Calculated properties

r2SCAN+DMFT at 600 K with a fixed double counting, paramagnetic predicts that Ni1 Sb3 Ti5 (P63/mcm, no. 193) has a charge gap of the paramagnetic DMFT solution of 0.0 eV, a mass renormalisation factor within DMFT of 1.24, a linear specific-heat coefficient γ (DMFT, per f.u.) of 19.0 mJ/(mol K²), a maximum instantaneous local moment along a single axis (DMFT) of 1.64 μB and a largest dynamically screened local magnetic moment along a single axis in the paramagnetic phase (DMFT) of 0.15 μB. DFT (r2SCAN) gives Hf2 Sc6 Y1 (P-6m2, no. 187) a ρλ figure of merit along the worst transport axis of 524 ×10⁻¹⁶ Ω m² and a spin polarisation of the current of 9 %. DFT (r2SCAN) gives Li1 Na3 S6 U2 (C2/m, no. 12) an electronic density of states at the Fermi level N(EF) of 0.18 per eV per atom. r2SCAN+rVV10 gives Ir1 La4 Se1 Te2 (P2/m, no. 10) a La 5d contribution to N(EF) in states per eV per La atom of 1.03, a La 4f contribution to N(EF) in states per eV per La atom of 0.099, an Ir 5d contribution to N(EF) in states per eV per Ir atom of 0.19, a Te 5s contribution to N(EF) in states per eV per Te atom of 0.010, a Te 5p contribution to N(EF) in states per eV per Te atom of 0.10 and a Se 4p contribution to N(EF) in states per eV per Se atom of 0.062.